DFT results

formula & space group & functional & minimum Au–Al interatomic distance [angstrom] \\
\hline
orthorhombic Au2Al & Pnma & r2SCAN meta-GGA & 2.63 \\